We ran r2SCAN meta-GGA on KMo₂O₈Sb (P1̄, no. 2) and found that its energy separation between the two highest valence bands is 0.57 eV.
We ran r2SCAN meta-GGA on Ge₂O₈PaTb (I4̄m2, no. 119) and found that its formation enthalpy is -2.90 eV/atom.
When Ge₂Mn (I4/mcm, no. 140) is calculated with r2SCAN meta-GGA, the Ge quadrupolar coupling constant CQ (absolute value) is 58.0 MHz and the highest Ge NQR frequency is 9.66 MHz.
We ran HSE06 hybrid DFT on a F-for-S substitution (F_S) in S₃TaTl (Pnma, no. 62) (Wyck. 4c, x/a = 0.25, y/b = 0.25, z/c = 0.79) and found that its (0/+1) defect level above the top of the valence band is 1.09 eV and its (0/+1) defect level below the bottom of the conduction band is 0.00 eV.
When LuFeH5 (Cmcm) is calculated with r2SCAN shifted to the HSE06 gap, the refractive index in the long-wavelength limit is 2.52, the clamped-ion dielectric permittivity ε(∞) is 6.33, the refractive index at a wavelength of 589 nm is 2.65, the long-wavelength birefringence is 0.089, the birefringence at a wavelength of 589 nm is 0.158 and the Abbe's number is 13.
When the 121Sb Mössbauer spectrum of HfZr3Sb4 (R3) is calculated with r2SCAN meta-GGA, the average Mössbauer isomer shift (IS) referenced to InSb is 1.01 mm/s.
We ran r2SCAN meta-GGA on B₂NiV₂ (P4/mbm, no. 127) and found that its ε1 at 633 nm is 4.1 and its imaginary part of the dielectric function at 633 nm is 23.
We ran r2SCAN+rVV10 on ZrB₁₂(100)/SrO(100) (remark: this method failed a lab check: work of separation) and found that its work per unit area to separate the interface into two free surfaces is 2.16 J/m2.
When AlCo₃Y₂ (R3̄m, no. 166) is calculated with vdW-DF-cx, the average volume per atom is 15.5 Å³ per atom.
When amorphous Lu2O3 on Ge is calculated with r2SCAN with hybrid band edges (remark: a learned potential made the glass; this method failed its lab check), the conduction band discontinuity (barrier for electrons) is 2.589 eV and the valence band discontinuity (barrier for holes) is 2.287 eV. As measured, the interface of Ge with Lu2O3 has a conduction band offset of 2.1 eV (Lu2O3's edge is the higher, ALD film, internal photoemission) and a valence band offset of 2.9 eV (Ge's edge is the higher, film, oxide grown by ALD, XPS).
When Ca₂InSn₃ (Cmmm, no. 65) is calculated with r2SCAN meta-GGA, the modulus of rigidity (G) is 22.8 GPa, the Young's modulus (Y) is 58.3 GPa, the Poisson ratio is 0.28, the density ρ is 5.66 g cm⁻³, the modulus of hydrostatic compression is 43.8 GPa and the universal anisotropy factor AU is 0.17.
We ran r2SCAN+rVV10 on BaHgSbH (P3m1) and found that its CBM effective mass is 0.05 mₑ.
When C₈H₁₂B₂N₄O₅ (P2₁2₁2, no. 18) is calculated with r2SCAN+rVV10, the computed band gap Eg is 3.61 eV.
When Mn₃NiP₂ (Pmc2₁, no. 26) is calculated with r2SCAN meta-GGA, the modulus of rigidity (G) is 68.4 GPa, the Young's modulus (Y) is 167 GPa, the Poisson ratio is 0.22, the density ρ is 6.24 g cm⁻³, the modulus of hydrostatic compression is 97.8 GPa and the universal anisotropy factor AU is 0.07.
When F₁₁NiPt₂ (Ibam, no. 72) is calculated with HSE06 hybrid DFT, the largest unsigned sphere-projected magnetic moment among nickel sites is 1.80 Bohr magnetons and the largest unsigned sphere-projected magnetic moment among platinum sites is 0.21 Bohr magnetons.
When the O 1s core level of orthorhombic mercuric oxide is calculated with HSE06 hybrid DFT, the binding energy relative to the valence band maximum is 527.05 eV.
When lanthanum fluoride selenide (P6₃/mmc, no. 194) is calculated with r2SCAN meta-GGA, the modulus of hydrostatic compression is 82.8 GPa.
We ran r2SCAN+rVV10 on RaSr₅Te₆ (C2/m, no. 12) and found that its average volume per atom is 38.7 Å³ per atom.
When B₃FN₂O (P2₁/c, no. 14) is calculated with r2SCAN+rVV10 (remark: no self-trapped carrier was found), the self-trapping energy EST of a hole is 0.00 eV.
When CaO₄Ru (P1̄, no. 2) is calculated with r2SCAN shifted to the HSE06 gap, the computed E_onset − Eg is 0.06 eV, the photon energy hν at the 10 per micron onset of direct absorption is 2.65 eV, the α at 589 nm (direct transitions only) is 0.00 per μm and the limiting efficiency of a 0.5-micrometre-thick solar cell based on the direct absorption spectrum is 15.1 %.
We ran r2SCAN meta-GGA on a (110) slab of Nd₃O₇Re (Cmcm, no. 63) (terminated by O over O and Nd, from the bulk band edges) (remark: 4f levels left out) and found that its E_vac − E_CBM is 2.21 eV.
When Bi₂GePd₆ (Immm, no. 71) is calculated with r2SCAN meta-GGA, the formation enthalpy is -0.26 eV/atom.
When Cl₁₁Hg₅Tl (C2/m, no. 12) is calculated with r2SCAN+SOC, the VB spin splitting is 0.00 meV, the VB spin-splitting coefficient α is 0.00 eV Å, the conduction band spin-splitting energy is 0.00 meV and the SOC-induced spin-splitting parameter α (conduction band) is 0.00 eV Å.
We ran r2SCAN meta-GGA on sodium trihydroxozincate (P4₂bc, no. 106) and found that its ratio of bulk to shear moduli (K/G) is 2.03, its longitudinal elastic wave velocity (vl) is 4.71 km s⁻¹, its shear-wave speed cs is 2.57 km s⁻¹, its mean sound velocity vm is 2.87 km s⁻¹, its Debye temperature TD is 403 K and its minimum lattice thermal conductivity is 1.2 W/mK.
When the (01-12) surface of SrLaCu2Si2 (P-3m1) (ending in Cu over Si) is calculated with r2SCAN meta-GGA, the surface energy per unit area is 0.96 J/m2.
We ran r2SCAN meta-GGA on In₃PdSc₁₂ (P4/mmm, no. 123) and found that its Sc 3d PDOS per atom integrated over occupied states is 1.8, its normalized first moment of the occupied Sc 3d projected density of states about EF is -1.09 eV, its Pd 4d PDOS per atom integrated over occupied states is 9.2, its normalized first moment of the occupied Pd 4d projected density of states about EF is -3.32 eV, its In 5s PDOS per atom integrated over occupied states is 1.3 and its normalized first moment of the occupied In 5s projected density of states about EF is -5.82 eV.
We ran r2SCAN meta-GGA on BeMg₄O₂₅Si₁₀ (P2/c, no. 13) and found that its clamped-ion dielectric permittivity ε(∞) is 2.46, its frequency of the softest optical mode at the Brillouin-zone center is 42 1/cm and its ω_max(Γ) with LO–TO splitting is 1280 1/cm.
When electrons in CdI2-type platinum dioxide is calculated with HSE06+SOC, the thermoelectric power at room temperature and a carrier density of 1e+18 cm⁻³ is -645 μV K⁻¹, the thermoelectric power at room temperature and a carrier density of 1e+19 cm⁻³ is -447 μV K⁻¹, the thermoelectric power at room temperature and a carrier density of 1e+20 cm⁻³ is -254 μV K⁻¹ and the thermoelectric power at room temperature and a carrier density of 1e+21 cm⁻³ is -96 μV K⁻¹.
We ran r2SCAN meta-GGA on interstitial B (Bᵢ) in GeSiTi (C2/c, no. 15) and found that its binding energy Eb of one inserted B atom is -1.24 eV, its relaxation volume of one B interstitial is 5.5 Å³ and its change in total magnetic moment of the cell on adding one B atom is 0.00 Bohr magnetons.
When CrTeSe4 (C2/m) is calculated with r2SCAN+rVV10, the formation enthalpy is -0.34 eV/atom.
When HfIr₂Sc (Cmmm, no. 65) is calculated with WC, the DOS near EF (about ±0.2 eV) is 0.477 states/eV per atom and the mean Fermi speed is 5.549 10⁵ m/s.
When a C-for-P substitution (C_P) in AsB₂P (P4̄m2, no. 115) (in the growth regime where the defect forms most readily) is calculated with r2SCAN with HSE06 band edges, the midgap formation energy is 1.55 eV.